DFT results

| Crystal | Symmetry | System | Functional | Remark | Result | observed |
|---|---|---|---|---|---|---|
| orthorhombic Zn5Tm4Ge6 | Cmc21 | - | r2SCAN | - | energy above the hull (EAH) 0.0 meV atom⁻¹; Fermi-level density of states 0.07 per eV per atom; Sommerfeld parameter γ from the bare DOS at E_F 2.6 mJ/(mol K²); mass density 8.29 g/cc | - |
| hexagonal Ti2CAs | P63/mmc | - | r²SCAN+DMFT at 600 K with a fixed double counting | - | magnetic-ion contribution to the states at the poorer edge of the DMFT gap (0 if there is no gap or a wide band sets it) 0.00 %; electronic heat capacity coefficient by DMFT 6.76 mJ/(mol K²) | - |
| orthorhombic Pt8Ba2As | Amm2 | - | r2SCAN | - | energy above the hull (EAH) 0.0 meV atom⁻¹; crystal binding energy relative to isolated atoms 5.44 eV per atom; Fermi-level density of states 0.46 per eV per atom; Sommerfeld parameter γ from the bare DOS at E_F 12.0 mJ/(mol K²); mass density 14.54 g/cc; formation energy with SOC -0.633 eV per atom | - |
| rhombohedral Zn2Ag5Mg5 | R-3m | - | r2SCAN | - | energy above the hull (EAH) 59 meV atom⁻¹; crystal binding energy relative to isolated atoms 2.29 eV per atom; Fermi-level density of states 0.29 per eV per atom; Sommerfeld parameter γ from the bare DOS at E_F 8.0 mJ/(mol K²); mass density 6.05 g/cc | - |
| ScTiIn | Cmcm | - | r2SCAN | - | energy above the hull (EAH) 31 meV atom⁻¹; crystal binding energy relative to isolated atoms 4.04 eV per atom; Fermi-level density of states 0.53 per eV per atom; Sommerfeld parameter γ from the bare DOS at E_F 3.75 mJ/(mol K²); mass density 5.50 g/cc | - |
| beta-Ga2O3 | C2/m | - | r²SCAN, harmonic | - | r²SCAN-calculated S_vib at 298 K 85.0 J/(mol K); maximum Γ-point phonon frequency ω_max (r²SCAN, no non-analytic term correction) 761 1/cm; frequency of the most unstable phonon mode from r2SCAN (negative, or 0 if all modes are stable) 0 1/cm; lowest zone-center optical phonon frequency from r2SCAN (imaginary modes shown as negative) 111 1/cm; phonon DOS centroid (r2SCAN) 393 1/cm; E_ZPE (r2SCAN) 73.2 meV atom⁻¹ | standard entropy = 85 J/(mol K) (β, monoclinic), highest zone-centre phonon = 772 cm⁻¹ (β, 298 K, Ag(10), highest Raman-active mode) |
| non-crystalline germanium-silicon-arsenic-selenium (16 at.% Ge, 7 at.% Si, 9 at.% As and 68 at.% Se) | - | - | r²SCAN+rVV10 | a learned potential made the glass | vibrational entropy S_vib at 300 K 4.71 k_B per atom; zero-point energy per atom 30.6 meV atom⁻¹ | - |
| Y4N2Se2S | C2/m | - | r2SCAN | - | Cv (T = 50 K) 49.5 J/(mol K); Cv (T = 100 K) 116.1 J/(mol K); Cv (T = 200 K) 174.6 J/(mol K); Cv (T = 298 K) 197.1 J/(mol K); Cv (T = 600 K) 216.0 J/(mol K); Cv (T = 1000 K) 221.4 J/(mol K) | - |
| tetragonal Sn4Sc10N3 | I4/mmm | - | r2SCAN | - | energy above the hull (EAH) 12 meV atom⁻¹; crystal binding energy relative to isolated atoms 5.22 eV per atom; Fermi-level density of states 0.59 per eV per atom; Sommerfeld parameter γ from the bare DOS at E_F 23.8 mJ/(mol K²); mass density 5.03 g/cc; formation energy with SOC -1.236 eV per atom | - |
| hexagonal PdCo3Sc2 | P63/mmc | - | r2SCAN | - | energy above the hull (EAH) 32 meV atom⁻¹; crystal binding energy relative to isolated atoms 4.80 eV per atom; Fermi-level density of states 0.42 per eV per atom; Sommerfeld parameter γ from the bare DOS at E_F 5.94 mJ/(mol K²); mass density 7.03 g/cc | - |
| rhombohedral VSe2 | R-3m | keeping the TaSe2 lattice | PBEsol+DMFT | - | Sommerfeld coefficient γ 19.422 mJ/(mol K²) | - |
| hexagonal AuZr3Hf3Sb2 | P-62m | - | r2SCAN | - | energy above the hull (EAH) 0.0 meV atom⁻¹; crystal binding energy relative to isolated atoms 5.60 eV per atom; Fermi-level density of states 0.55 per eV per atom; Sommerfeld parameter γ from the bare DOS at E_F 11.61 mJ/(mol K²); mass density 10.55 g/cc; formation energy with SOC -0.660 eV per atom | - |